Computed values

Formula  Symmetry  Case  Functional  Remark  Result
Zr5Zn2Bi  I4/mcm  -  r²SCAN  -  theoretical SOC-corrected band gap 0.00 eV
Pb2Rh3S2  R-3m  -  SCAN  -  electronic DOS in a window of about ±0.4 eV centered on the Fermi energy 0.482 states/eV per atom
GaLi2Pd  F-43m  -  r²SCAN  -  bulk elastic modulus 75 GPa
FeSi2Zr2  C2/m  -1% [001] uniaxial strain  MS0  -  electronic DOS in a window of about ±0.2 eV centered on the Fermi energy 0.437 states/eV per atom
AuBaGa2Mg  Imm2  -  PBEsol  without LO-TO splitting  highest optical phonon frequency at Γ 234 1/cm
KCd2F5  Immm  S substituting for F (3-fold site), 1 in 20  LDA  doubtful: it includes the strain energy of another functional's geometry  energy of substitution 5.04 eV
IrCu2  C2/m  -  r²SCAN  -  Ir 5d orbital occupancy per atom 8.0; occupied Ir 5d band center relative to the Fermi level -3.58 eV; Cu 3d orbital occupancy per atom 9.8; occupied Cu 3d band center relative to the Fermi level -2.86 eV
Br2LaS2  C2/m  -  r2SCAN+rVV10  -  electron effective mass along [101] 3.4 m_0; electron effective mass m_e* at 5° to [10−1] 32 m_0
GaRh3  I4/mmm  -  PET-OMat-S (machine-learned potential)  -  volume 14.1 A^3/atom
Cd2HgSSe2  P-3m1  -  r2SCAN+rVV10  -  formation energy -0.49 eV/atom
SSb3Zr5  P6_3/mcm  (11-22) slab, terminated by Sb over 2 Zr  r²SCAN  -  Sb surface-atom displacement along the outward normal, referenced to the slab center -0.09 Å
CuPd5Ti2  I4/mmm  -  r²SCAN  -  reflectance dip wavelength 410 nm; reflectance at the dip 58 %
FeLa6Rh2  P2_1/c  -  r²SCAN  -  density of states at the Fermi energy 0.82 per eV per atom
NbS3TaTe  P3m1  cell parameters taken from NbVS3Te  optB88-vdW  -  electronic DOS in a window of about ±0.2 eV centered on the Fermi energy 0.998 states/eV per atom
P4Th3  I-43d  (611) slab  r²SCAN  may be polar  surface energy σ 1.31 J/m^2
Sr2TiO4(110)/hexagonal CdSe(11-20) heterojunction  -  -  r2SCAN+rVV10 with HSE06 band edges  -  VBO (Sr2TiO4 − CdSe) -1.61 eV; CBO (Sr2TiO4 − CdSe) 0.467 eV
BiRb4S8Sm3  R-3m  -  r2SCAN+rVV10  -  volume 28.2 A^3/atom
Ca2Ga2Ru  Immm  -  r²SCAN  -  Bader partial charge averaged over Ca sites 1.35 e; Bader partial charge averaged over Ru sites -1.45 e; Bader partial charge averaged over Ga sites -0.63 e
rhombohedral Sb2Se3  -  hole-type charge carriers  r2SCAN with spin–orbit coupling  The undoped crystal's own electrons and holes change the coefficient by 10 μV/K or more up to 10¹⁸ per cm³ at 300 K, up to 10¹⁹ at 600 K and up to 10²⁰ at 900 K, and the second set's often at heavier doping and lower temperature too. Those values hang on the gap, and on giving electrons and holes the same relaxation time. r2SCAN usually makes a gap too narrow. HSE06 gives these bands a gap of 0.19 eV  S at carrier concentration 1e+18 cm⁻³ and T = 600 K 46 μV K⁻¹; S at carrier concentration 1e+19 cm⁻³ and T = 600 K 251 μV K⁻¹; S at carrier concentration 1e+20 cm⁻³ and T = 600 K 210 μV K⁻¹; S at carrier concentration 1e+21 cm⁻³ and T = 600 K 75 μV K⁻¹
AtCuO6Sr  P312  -  r2SCAN+U  -  theoretical band gap 1.59 eV
stannite Cu2GeTe4Zn  -  -  PBEsol  -  volume 26.6 A^3/atom
Au2Co5FeN2  I4/mmm  -  r²SCAN  -  total magnetic moment per atom 1.09 μ_B/atom
La2Pd3CuGe4  P-4m2  -  r²SCAN  -  lightness in the CIE L*a*b* color space 74; a* -1; b* value 7; CIELAB chroma 7
F6HgK2  P-3m1  -  r²SCAN  -  hole effective mass in the ab plane 3.4 m_0